Calculated properties

HSE gives ordered Sr0.8Ca0.2O (110) (space group I4/m, #87) (t_film = 11.3 Å) a mean nearest-neighbor separation of 2.411 Å, a z_max − z_min of the slab's atomic positions of 10.04 Å and a minimum nearest-neighbour distance of 2.295 Å.
r²SCAN predicts that ruthenium-99 Mössbauer spectra of RuOsP4 (space group P2/m, #10) has a Ru isomer shift relative to Ru metal of -0.25 mm/s, an e²qQ for Ru of 1.37 mm/s, a principal component of the electric field gradient at the ruthenium site of 17.6 ×10²¹ V/m² and an EFG asymmetry parameter η at the Ru site of 0.83.
r²SCAN predicts that FeTaF6 (space group Fm-3m, #225) (+1% [001] uniaxial strain) has a density of 4.460 g/cm^3, a mean nearest-neighbor separation of 1.969 Å, a shortest Ta–neighbor distance in the first coordination shell of 1.948 Å, a longest Ta–neighbour distance in the first coordination sphere of 1.966 Å and a ⟨ε⊥⟩ of -0.051 %.
r2SCAN+rVV10 with HSE06 band edges predicts that a vacant Ge site (VGe) in chalcopyrite MgGeSb2 (remark: further charges may be stable) has a ZPL position for electron capture by a center of charge -1 of 0.65 eV, a Franck-Condon shift dFC for capture of an electron by a center of charge -1 of 0.36 eV, a ⟨ħω⟩ (e⁻ capture, initial q = -1) of 14 meV and a classical barrier for electron capture by multiphonon emission at a center of charge -1 of 0.06 eV.
r2SCAN+rVV10 gives 3R-WSe2 (space group R3m) (at 300 K) a median mean free path of heat carriers of 130 nm, a v_median of heat-carrying phonons of 2.6 km s⁻¹ and a median phonon scattering time for heat-carrying modes of 45 ps.
r²SCAN predicts that the (100) surface of LaAuAgGe2 (space group I-4m2) (6.5 Å film) has a density of states N(E) averaged over approximately EF ± 0.2 eV of 0.484 states/eV per atom.
r²SCAN predicts that W3Rh5 (space group Cmmm, #65) has an electronic DOS at the Fermi energy of 0.79 per eV per atom.
r2SCAN+rVV10 gives a ruthenium diboride (100)/hexagonal boron nitride (0001) junction a shortest nearest-neighbour distance across the interface of 3.20 Å and an interface dipole of 0.870 eV.
HSE predicts that the S–N complex (SC–NC) in cubic diamond (C) (remark: N_C–S_C(-1) has rearranged away from the named sites) has a binding energy for n-type limit, EF = Ec (positive if bound) of 3.06 eV.
r²SCAN predicts that Ca4Al6O12S (space group I-43m, #217) has a static k value of 7.1.
MS-PBEl gives a neutral Co vacancy in YHfCo4 (space group F-43m) (24-atom cell, from the pure elements) (remark: doubtful: it includes the strain energy of another functional's geometry) a defect formation energy of 2.48 eV.
r²SCAN predicts that Re3OsN (space group Pmma, #51) has a ΔEf of -0.10 eV/atom.
r2SCAN+rVV10 predicts that Cd(N2H5)2(SO4)2 (space group P-1, #2) has an avg. Bader vol. (Cd) of 14.5 Å³, an avg. Bader vol. (N) of 11.6 Å³, an avg. Bader vol. (H) of 2.5 Å³, an avg. Bader vol. (S) of 3.6 Å³ and an avg. Bader vol. (O) of 15.9 Å³.
GGA-PBEsol predicts that HfZrCSe (space group P63mc, #186) has a frequency of the lowest Γ-point optical mode (negative values denote imaginary frequencies) of 82.24 cm-1.
r²SCAN gives nitratine (NaNO3) a Fröhlich polaron constant α of conduction electrons of 10.6, a hole polaron coupling constant (Froehlich alpha) of 22.3 and a mean longitudinal optical phonon energy of 33 meV.
HSE gives RbKMnCl6 (space group P312) a calculated smallest direct band-gap energy Eg,dir of 2.41 eV.
r2SCAN+U gives Na3V(AsO4)(CO3) (space group P21/m) an average Na Bader charge of 0.89 e, an average V Bader charge of 1.55 e, an average C Bader charge of 2.33 e, an average As Bader charge of 2.79 e and an average O Bader charge of -1.33 e.
r2SCAN+rVV10 shifted to the HSE06 gap gives ordered K0.5Na0.5S (space group P-62m, #189) a n∞ of 1.83, an optical dielectric constant of 3.34, an index of refraction n for 589 nm light of 1.88, an optical birefringence (λ → ∞) of 0.296, a birefringence (λ = 589 nm) of 0.329 and a photon energy at which the direct absorption coefficient reaches 1 μm⁻¹ of 4.31 eV.
r²SCAN predicts that TiCrSi2 (space group P4/mmm, #123) has a ΔEf of -0.28 eV/atom.
HSE predicts that CuAmBr6 (space group C2/m) has a calculated bandgap energy of 0.46 eV.
GGA-PBEsol gives ordered CaAl1.5Ga2.5 (space group Amm2, #38) (+2% (010) biaxial strain) an average volume per atom of 20.7 A^3/atom.
r²SCAN predicts that LiGdO2 (space group Pnma, #62) has a principal component of the electric field gradient at the lithium site of -0.26 ×10²¹ V/m², an EFG asymmetry parameter η at the Li site of 0.08, an absolute value of the nuclear quadrupole coupling constant of lithium of 0.255 MHz, a position of the highest-frequency peak in the lithium NQR spectrum of 0.128 MHz, a principal component of the electric field gradient at the gadolinium site of 7.54 ×10²¹ V/m² and an EFG asymmetry parameter η at the Gd site of 0.70.
r²SCAN predicts that BePuF5 (space group C2/c) has a magnetic polarization J of 0.49 T.
HSE predicts that V4MoWNi2 (space group Cmmm, #65) has a calculated bandgap energy of 0.00 eV.
r²SCAN predicts that CaYIr2Ge4 (space group Immm, #71) has an elastic constant C44 of 59.6 GPa, an elastic constant C55 of 30.9 GPa and an elastic constant C66 of 53.7 GPa.
r²SCAN gives α-Ta5Si3 (space group I4/mcm, #140) (remark: metallic, and in good metals electrons carry most of the heat) an electronic heat conductivity λe at 300 K by the Wiedemann–Franz–Lorenz law of 9.9 W/(m·K), a K/G of 1.58, a longitudinal wave velocity of 5.72 km s⁻¹, a speed of sound (transverse waves) of 3.35 km s⁻¹, an average sound velocity of 3.71 km s⁻¹, a Debye temperature TD of 440 K and a lower limit of lattice thermal conductivity of 1.1 W/(m·K).
SevenNet-0 (machine-learned potential) gives TaIr3 (space group R-3m, #166) a ΔEf of -0.67 eV/atom.
r2SCAN+rVV10 gives MgCd2ZnTe4 (space group I-4, #82) a number of 4d electrons per cadmium atom in filled states of 10, a band center ε_4d − E_VBM of occupied Cd states of -8.18 eV, a number of 3d electrons per zinc atom in filled states of 10, a band center ε_3d − E_VBM of occupied Zn states of -6.59 eV, a number of 5s electrons per tellurium atom in filled states of 1.9 and a band center ε_5s − E_VBM of occupied Te states of -10.68 eV.
r²SCAN gives Ca2Zn15In2 (space group R-3m, #166) an ε′(633 nm) of -16 and an imaginary part of the dielectric function at 633 nm of 40.
r2SCAN+rVV10 with HSE06 band edges predicts that a S-on-Bi antisite defect (SBi) in alpha-NaFeO2-type KBiS2 (optimal growth conditions for forming the defect) (remark: further charges may be stable) has a defect formation energy at mid-gap of 1.66 eV.
r²SCAN gives Mo2Rh9Cu (space group P4/mmm, #123) a dNN(Mo–Rh) of 2.61 Å, a shortest Rh–Rh bond length of 2.68 Å and a dNN(Rh–Cu) of 2.70 Å.
r2SCAN+rVV10 predicts that CsAuIn2S4 (space group P-3m1, #164) has a compression modulus of 57 GPa.